Simulation summary

With r2SCAN meta-GGA, we obtain for ilmenite-type NaNbO3 (R-3) a conventional cell volume (hexagonal axes) of 384.0 Å³, a number of atoms in the cell of 30 and a volume per atom of 12.80 Å³.

Calculations on Au2PbBaAs2 (P-3m1, no. 164) with DFT (PBEsol) yield a conventional cell volume of 147.4 Å³ and a number of atoms in the cell of 6.

With optB86b-vdW, we obtain for monoclinic potassium chlorate a conventional cell volume (10 atoms) of 169.3 Å³ and a volume per atom of 16.93 Å³.

Calculations on Mo2CsO6 (Fd-3m, no. 227) with DFT (PBE) yield a conventional cell volume of 1122 Å³ and a number of atoms in the cell of 72.